DFT results

With r²SCAN+U, we obtain for MgNiF5 in C2/c an electron mass (along b) of 1.8 m_e, an electron mass (at 3° from a) of 4.1 m_e and an electron mass (at 3° from the normal to the ab plane) of 25 m_e.

With r2SCAN meta-GGA, we obtain for orthorhombic Nd₃InS₆ in No. 58 an electron mass (along c) of 0.34 m_e, an electron mass (along a) of 0.60 m_e and an electron mass (along b) of 1.4 m_e.

Calculations on monoclinic C₁₂H₆N₂S₄ in No. 14 with r²SCAN+rVV10 yield an electron mass (along b) of 4.5 m_e, an electron mass (at 11° from a) of 8.7 m_e and an electron mass (at 11° from the normal to the ab plane) of 22 m_e.

Calculations on orthorhombic Tl₂SbF₅ in No. 63 with r²SCAN+rVV10 yield an electron mass (along a) of 0.32 m_e, an electron mass (along c) of 0.58 m_e and an electron mass (along b) of 1.4 m_e.